First-principles data

According to r²SCAN, AlInAsSb (P3m1, #156) has a cell volume (4 atoms) of 115.7 Å³.
At the EAM (force field) level, NiW7 (Im-3m, #229) shows a unit cell volume of 248.3 Å³ and a number of formula units Z of 2.
According to SevenNet-l3i5 (machine-learned potential), Rh2CoSe4 (C2/m, #12) has a unit cell volume of 251.1 Å³, a number of atoms in the cell of 14 and a volume per atom of 17.94 Å³.
At the r2SCAN+D3(BJ)-ATM level, SnCdZn3SiO8 (R3m, #160) shows a volume of the unit cell (hexagonal axes) of 467.3 Å³ and a number of formula units Z of 3.
At the SevenNet-0 (machine-learned potential) level, Pt8Ta (I4/mmm, #139) shows a cell volume V of 285.5 Å³, a number of formula units Z of 2 and a volume per atom of 15.86 Å³.
According to r2SCAN+rVV10, Sc2BiSe (P-6m2) has a volume of the unit cell of 95.44 Å³, a number of formula units Z of 1 and a volume per atom of 23.86 Å³.
At the SevenNet-0 (machine-learned potential) level, Fe6CoNi2Si3 (Imm2) shows a unit cell volume (24 atoms) of 266.2 Å³.
According to GGA-PBE, HoTlTe2 (R-3m, #166) has a cell volume V (hexagonal axes) of 419.5 Å³, a number of atoms in the cell of 12 and a volume per atom of 34.96 Å³.
At the GGA-PBEsol level, V8Ta3TiB8C4 (Cmmm, #65) shows a conventional cell volume of 461.8 Å³ and a number of atoms in the cell of 48.
According to optPBE-vdW, Na2ScPSe2S2 (P2/m) has a unit cell volume of 171.7 Å³ and a number of formula units Z of 1.
At the r2SCAN+rVV10 level, CrVTe4 (P2/m) shows a unit cell volume of 471.6 Å³ and a number of formula units Z of 3.
According to r²SCAN, GeIrS (P21/c, #14) has a unit-cell volume (12 atoms) of 199.2 Å³.
According to r2SCAN+rVV10, V4NbTa3O20 (Pm, #6) has a unit cell volume of 457.8 Å³ and a number of atoms in the cell of 28.
According to MACE-MPA-0 (machine-learned potential), Li6BiSb (P4/mmm) has a cell volume V (8 atoms) of 146.3 Å³.
At the PET-OMAD-S (machine-learned potential) level, NbTa3AsSb3 (Cm, #8) shows a conventional cell volume (16 atoms) of 316.7 Å³ and a volume per atom of 19.79 Å³.
According to r2SCAN+rVV10, InNaCsI3 (P21/m, #11) has a unit cell volume of 514.8 Å³ and a number of formula units Z of 2.